EuPdGa₃ (Cmcm), europium-151 Mössbauer spectra by r²SCAN -> Eu Mössbauer isomer shift with respect to EuF₃ -9.1 mm/s, Mössbauer quadrupole coupling of europium -6.00 mm/s, Eu-site V_zz -4.77 ×10²¹ V/m², EFG asymmetry (Eu) 0.26
EuTh₄As₅ (C2/m), europium-151 Mössbauer spectra by r2SCAN+rVV10 -> Eu Mössbauer isomer shift with respect to EuF₃ -8.8 mm/s, Mössbauer quadrupole coupling of europium -0.60 mm/s, Eu-site V_zz -0.48 ×10²¹ V/m², EFG asymmetry (Eu) 0.07
EuNi2Si2 (I4/mmm), 151Eu Mössbauer spectrum by r²SCAN -> Eu Mössbauer isomer shift with respect to EuF₃ -5.6 mm/s, Mössbauer quadrupole coupling of europium -3.28 mm/s, Eu-site V_zz -2.61 ×10²¹ V/m², EFG asymmetry (Eu) 0.06
Eu2SnBr6 (R-3m), 151Eu Mössbauer spectrum by r2SCAN+rVV10 -> Eu Mössbauer isomer shift with respect to EuF₃ -13.4 mm/s, Mössbauer quadrupole coupling of europium 5.50 mm/s, Eu-site V_zz 4.37 ×10²¹ V/m², EFG asymmetry (Eu) 0.00